Simulation summary

Compound & Space group & Theory & Result \\
\hline
Mn6Si2B & P-62m & r2SCAN meta-GGA & shear modulus 104 GPa; Young's modulus 247 GPa; Poisson ratio 0.19; density 6.12 g/cm³; hydrostatic bulk modulus 133 GPa; universal anisotropy index 0.58 \\
Na10Be4Si4O17 & P-43m & r2SCAN meta-GGA & electrons per atom (filled shells, Si 3p) 0.9; band centre from the valence band top (filled shells, Si 3p) -3.89 eV; electrons per atom (filled shells, O 2p) 5.2; band centre from the valence band top (filled shells, O 2p) -2.37 eV \\
Pb2CrSbO6 & C2/m & r2SCAN meta-GGA & lowest optical phonon at the zone centre (negative if imaginary) 24.80 cm⁻¹ \\
CoFe3V2(PO4)6 & P1 & r²SCAN+U & nearest neighbours (P–O) 1.51 Å; nearest neighbours (Co–O) 1.87 Å; nearest neighbours (Fe–O) 1.90 Å; nearest neighbours (V–O) 2.03 Å \\
X1 phase yttrium monosilicate & - & r²SCAN with HSE06 band edges & p type limit above valence band 1.16 eV \\
Ti4GaGeN2 & P-6m2 & r2SCAN meta-GGA & unscreened plasma energy of free electrons 4.09 eV; least unscreened plasma energy over polarisations 2.85 eV; lowest plasmon 15.86 eV; sunlight absorbed by an opaque piece 43 %; daylight through a 10 nm film 21 %; width of hyperbolic range 0.00 eV \\
WMoNiAl & F-43m & HSE06 hybrid DFT & calculated band gap 0.0 eV \\
MgNi2IrB & P4/mmm & r2SCAN meta-GGA & colour CIELAB (L*) 80; colour CIELAB (a*) -1; colour CIELAB (b*) 5; colour CIELAB (C*) 5 \\
BPBr6 & Pnma & r²SCAN+rVV10 & field gradient Vzz (B) 0.071 ×10²¹ V/m²; field gradient's asymmetry (B) 0.66; quadrupole coupling size (B) 0.070 MHz; highest NQR line (B) 0.037 MHz; field gradient Vzz (P) -8.56 ×10²¹ V/m²; field gradient's asymmetry (P) 0.01 \\
VFe2AlB4 & Pmmm & r2SCAN meta-GGA & shear modulus 179 GPa; Young's modulus 431 GPa \\
Tl2OsBr4F2 & C2/m & r²SCAN+rVV10 & distance to the next valence band of its spin 0.40 eV \\
calcium hexafluoroplatinate (CaPtF6) & P-31c & HSE06 hybrid DFT & calculated band gap 4.9 eV \\